Computed values

1. LuCuSe2 (R-3m): DFT (LDA) cell volume per atom 25.7 Å^3/atom
2. Zn5Pt6Fe (Immm): DFT (r2SCAN) magnitude of the Fe spin magnetic moment with spin-orbit coupling 3.43 Bohr magnetons
3. ZnCaBaP2 (Cmc21), Ba vacancy: r2SCAN+rVV10 with HSE06 band edges (remark: further charges may be stable) (2+/-) CTL above the VBM 0.11 eV, (2+/-) CTL below the CBM 1.08 eV, (-/2-) CTL above the VBM 0.11 eV, (-/2-) CTL below the CBM 1.08 eV
4. PtBaAs2 (Cm): r2SCAN+rVV10 ρλ along the worst axis 361 ×10⁻¹⁶ Ω m²
5. strontium tin oxide (Cmcm), Sr vacancy: r2SCAN with HSE06 band edges (remark: further charges may be stable) 0–0 transition energy for electron capture starting from charge state -1 2.34 eV, relaxation energy for electron capture in charge state -1 1.13 eV, mean phonon energy ħω for electron capture at q = -1 46 meV, HR factor S, lower limit (e⁻ capture, charge state -1) 24.8, classical CC-diagram barrier to nonradiative electron trapping by a defect of charge -1 0.32 eV, PL peak position for radiative electron capture by the -1 charge state 1.21 eV
6. Rh2NpGe2 (I4/mmm): DFT (r2SCAN) mean interband ε″ (800–2500 nm) 30
7. PuRh2Au (P4/mmm): DFT (r2SCAN) E_form -0.53 eV per atom
8. NaCa2Al2(PO4)2(OH)F4·2H2O (P21/m): DFT (r2SCAN) root-mean-square displacement of F along one axis at 298 K 0.095 Å
9. P-6m2 MoP(10-11) grown on Pnma GdGaO3(100): r2SCAN+rVV10 (remark: this method failed a lab check: work of separation) ideal work of separation 1.55 J m-2
10. Cu3Ti-type SnCu3, Mo at infinite dilution: DFT (r2SCAN) (remark: it replaces Cu) solution enthalpy at the solid solubility limit 1.53 eV, volume change 5.6 Å³ per solute atom
11. Ga2Ag5 (C2/c): DFT (r2SCAN) 4d-projected electron count per Ag site in the occupied bands 9.8, silver 4d band centre (filled states only, Fermi level at zero) -5.10 eV, 4s-projected electron count per Ga site in the occupied bands 1.4, gallium 4s band centre (filled states only, Fermi level at zero) -6.32 eV, 4p-projected electron count per Ga site in the occupied bands 2.5, gallium 4p band centre (filled states only, Fermi level at zero) -3.51 eV
12. Sn2PdMgSr (P4/nmm): DFT (r2SCAN) ρλ along the worst axis 28.7 ×10⁻¹⁶ Ω m²
13. In2Te2Se (Cc): r2SCAN+rVV10 single-crystal elastic constant C46 -4.7 GPa
14. YWN3 (Ama2): DFT (r2SCAN) r.m.s. amplitude of vibration of yttrium parallel to the a axis at 298 K 0.064 Å, u_rms(Y) along b at 298 K 0.098 Å, root mean square atomic displacement (Y, ∥ c, 298 K) 0.081 Å, r.m.s. amplitude of vibration of tungsten parallel to the a axis at 298 K 0.051 Å, u_rms(W) along b at 298 K 0.056 Å, root mean square atomic displacement (W, ∥ c, 298 K) 0.062 Å
15. gold monofluoride (Pnma): r2SCAN+rVV10 electric field gradient Vzz at F -12.2 ×10²¹ V/m², quadrupole asymmetry parameter for fluorine 0.45
16. SnTi3O8 (Immm), (010) facet, top layer 2 O, then Ti3SnO4, from the bulk band edges: DFT (r2SCAN) surface ionization potential (IP) 7.79 eV
17. RbK2Li3Cu3P3O12 (P1): hybrid DFT (HSE06) cell volume per atom 13.5 Å^3/atom
18. LuLiTe2 (P-3m1), (11-20) facet, 4.2 Å thick film: HSEsol surface ionization potential (IP) 6.21 eV
19. SnNi2Y2 (Immm): hybrid DFT (HSE06) calculated energy band gap 0.00 eV
20. InCuGeS4 (I-4), +3% (100) biaxial strain, out-of-plane dimension fixed: DFT-PBEsol calculated minimum vertical band gap 0.970 eV
21. ZrMgSb (I4/mmm): DFT (r2SCAN) E_form -0.59 eV per atom
22. wurtz-stannite MgCu2SiSe4, Cr incorporated on the Mg sublattice: hybrid DFT (HSE06) (0/-) CTL above the VBM 1.34 eV, (0/-) CTL below the CBM 0.84 eV
23. Cu2CaK2Br6 (C2/m): r2SCAN+rVV10 mean net atomic charge of K from Bader analysis 0.87 e, mean net atomic charge of Ca from Bader analysis 1.55 e, mean net atomic charge of Cu from Bader analysis 0.50 e, mean net atomic charge of Br from Bader analysis -0.71 e
24. Ga16Ni7Hf6 (Fm-3m): DFT (r2SCAN) Im ε_inter at ħω = 0.5 eV 46, Im ε_inter at ħω = 0.75 eV 29, Im ε_inter at ħω = 1 eV 34, Im ε_inter at ħω = 1.25 eV 32, Im ε_inter at ħω = 1.5 eV 33, Im ε_inter at ħω = 2 eV 26
25. α-quartz GeO2 (P3121), Hf on Ge's site next to Y on Ge's site: hybrid DFT (HSE06) (remark: Hf_Ge–Y_Ge(0) is lower with its parts further apart) net magnetic moment of the defect with charge 0 1 Bohr magnetons
26. indium trichloride (C2/m), n-type conduction: HSE06 with spin–orbit coupling maximum power factor divided by relaxation time at 300 K 4.4 ×10¹⁰ W/(m K² s), maximum power factor divided by relaxation time at 600 K 11 ×10¹⁰ W/(m K² s), maximum power factor divided by relaxation time at 900 K 17 ×10¹⁰ W/(m K² s)
27. C11H11NO5Zn (P21): r2SCAN+rVV10 2p-projected electron count per C site in the occupied bands 2.7, centre of gravity of the occupied C 2p states with respect to the top of the valence band -4.51 eV, 2p-projected electron count per O site in the occupied bands 4.8, centre of gravity of the occupied O 2p states with respect to the top of the valence band -3.07 eV
28. C28H22CuN4O6 (P-1): hybrid DFT (HSE06) calculated energy band gap 2.54 eV
29. La2AuP2O (C2/m): r2SCAN+rVV10 calculated energy band gap 0.00 eV
30. Ga4Pd3IrLa2 (P-4m2): DFT (r2SCAN) E_form -0.86 eV per atom
31. BeAl2SiN4 (I-42m), Mg on Al's site, in the growth that favours it most: r2SCAN with HSE06 band edges (remark: further charges may be stable) formation energy (EF = Eg/2) 1.75 eV
32. RbNbH6 (Pmmm), at 2.5 GPa: optB88-vdW density of electronic states g(E) within roughly 0.2 eV on either side of the Fermi level 0.332 states/eV per atom